NaH (Fm-3m)
functional: PBE
conventional cell volume (8 atoms): 112.7 Å³

tetragonal YScInN$_{3}$ (I4mm)
functional: PBEsol
conventional cell volume: 154.8 Å³
number of formula units Z: 2
volume per atom: 12.90 Å³

orthorhombic FePdB (Ima2)
functional: MACE-MPA-0 (machine-learned potential)
conventional cell volume (12 atoms): 127.2 Å³

monoclinic EuCa$_{2}$SnPb$_{3}$ (C2/c)
functional: PBEsol
conventional cell volume: 879.6 Å³
number of formula units Z: 4

orthorhombic CsDyMnSe$_{3}$ (Cmcm)
functional: PBE
conventional cell volume (Z = 4): 758.4 Å³
volume per atom: 31.60 Å³

orthorhombic CsCuHfSe$_{3}$ (Cmcm)
functional: r2SCAN+rVV10
conventional cell volume (Z = 4): 624.7 Å³

rhombohedral Mg$_{3}$IrO$_{6}$ (R$\bar{3}$)
functional: PBEsol
conventional cell volume (hexagonal axes, 60 atoms): 647.6 Å³
volume per atom: 10.79 Å³

rhombohedral Sb (R-3m)
functional: PET-OMat-S (machine-learned potential)
conventional cell volume (hexagonal axes): 192.2 Å³
number of atoms in the cell: 6

monoclinic PtNi$_{3}$GeSi$_{3}$ (Pm)
functional: PBEsol
conventional cell volume: 103.5 Å³
number of atoms in the cell: 8

monoclinic In$_{2}$GeHfO$_{7}$ (Cm)
functional: PBEsol
conventional cell volume (Z = 2): 308.3 Å³

LaAlIn2O6 (R-3)
functional: PBEsol
conventional cell volume (hexagonal axes, 30 atoms): 414.0 Å³

WSSe (R3m)
functional: PBE+D3(BJ)
conventional cell volume (hexagonal axes): 166.5 Å³
number of formula units Z: 3

tetragonal LiZnSiPN$_{4}$ (I$\bar{4}$)
functional: r2SCAN+rVV10
conventional cell volume (16 atoms): 154.1 Å³
volume per atom: 9.630 Å³

hexagonal boron trichloride (P6$_{3}$/m)
functional: HSE06+D3
conventional cell volume: 231.3 Å³
number of atoms in the cell: 8

rhombohedral Mg$_{2}$HfB$_{6}$ (R$\bar{3}$m)
functional: r2SCAN
conventional cell volume (hexagonal axes): 261.6 Å³
number of atoms in the cell: 27

Ho2NBr3 (C2/m)
functional: r2SCAN+rVV10
conventional cell volume: 598.3 Å³
number of formula units Z: 4
volume per atom: 24.93 Å³